Simulation summary

compound  symmetry  theory  result
Na$_3$Y$_2$MnSe$_6$  C2/m  DFT (r2SCAN)  average partial charge on sodium by Bader partitioning 0.86 e; average partial charge on yttrium by Bader partitioning 1.97 e; average partial charge on manganese by Bader partitioning 1.25 e; average partial charge on selenium by Bader partitioning -1.29 e
KBe2H5  C2  DFT (r2SCAN)  average partial charge on potassium by Bader partitioning 0.84 e; average partial charge on beryllium by Bader partitioning 1.65 e; average partial charge on hydrogen by Bader partitioning -0.83 e
Mn$_2$GaN  P6$_3$/mmc  DFT (r2SCAN)  average partial charge on manganese by Bader partitioning 0.97 e; average partial charge on gallium by Bader partitioning -0.39 e; average partial charge on nitrogen by Bader partitioning -1.55 e
SrAg$_2$Ga$_2$  I4/mmm  DFT (r2SCAN)  average partial charge on strontium by Bader partitioning 1.42 e; average partial charge on silver by Bader partitioning -0.72 e; average partial charge on gallium by Bader partitioning 0.01 e
Ti$_4$VAl$_3$  Pmma  DFT (r2SCAN)  average partial charge on titanium by Bader partitioning 0.74 e; average partial charge on vanadium by Bader partitioning -0.33 e; average partial charge on aluminum by Bader partitioning -0.88 e
CrFeCoNi  Pm  DFT (r2SCAN)  average partial charge on chromium by Bader partitioning 0.71 e; average partial charge on iron by Bader partitioning 0.05 e; average partial charge on cobalt by Bader partitioning -0.29 e; average partial charge on nickel by Bader partitioning -0.46 e
LiAl$_5$Se$_8$  P-42m  r²SCAN+rVV10  average partial charge on lithium by Bader partitioning 0.88 e; average partial charge on aluminum by Bader partitioning 2.22 e; average partial charge on selenium by Bader partitioning -1.50 e
Heusler Au$_2$HfIn  -  DFT (r2SCAN)  average partial charge on gold by Bader partitioning -1.18 e; average partial charge on hafnium by Bader partitioning 1.80 e; average partial charge on indium by Bader partitioning 0.55 e
Ca$_3$Sn$_2$N$_2$  I4/mmm  DFT (r2SCAN)  average partial charge on calcium by Bader partitioning 1.41 e; average partial charge on tin by Bader partitioning -0.37 e; average partial charge on nitrogen by Bader partitioning -1.74 e
Ti$_4$CoC$_2$  Cmcm  DFT (r2SCAN)  average partial charge on titanium by Bader partitioning 1.47 e; average partial charge on cobalt by Bader partitioning -1.86 e; average partial charge on carbon by Bader partitioning -2.00 e
Ni$_{15}$PtAl$_4$  P4/mmm  DFT (r2SCAN)  average partial charge on nickel by Bader partitioning -0.50 e; average partial charge on platinum by Bader partitioning -0.65 e; average partial charge on aluminum by Bader partitioning 2.03 e
C18H17N3O  P21  r²SCAN+rVV10  average partial charge on carbon by Bader partitioning 0.14 e; average partial charge on hydrogen by Bader partitioning 0.10 e; average partial charge on oxygen by Bader partitioning -1.28 e; average partial charge on nitrogen by Bader partitioning -1.00 e
Ag3NpS4  P2/c  DFT (r2SCAN)  average partial charge on silver by Bader partitioning 0.53 e; average partial charge on neptunium by Bader partitioning 2.01 e; average partial charge on sulfur by Bader partitioning -0.90 e
Y6C2Te3S  C2/m  DFT (r2SCAN)  average partial charge on yttrium by Bader partitioning 1.76 e; average partial charge on carbon by Bader partitioning -2.39 e; average partial charge on tellurium by Bader partitioning -1.37 e; average partial charge on sulfur by Bader partitioning -1.63 e
NaAgS$_2$O$_3$·H$_2$O  Pc  DFT (r2SCAN)  average partial charge on sodium by Bader partitioning 0.90 e; average partial charge on silver by Bader partitioning 0.50 e; average partial charge on hydrogen by Bader partitioning 0.62 e; average partial charge on sulfur by Bader partitioning 1.42 e; average partial charge on oxygen by Bader partitioning -1.37 e
MgAu$_5$Ge  P4/mmm  DFT (r2SCAN)  average partial charge on magnesium by Bader partitioning 1.66 e; average partial charge on gold by Bader partitioning -0.45 e; average partial charge on germanium by Bader partitioning 0.57 e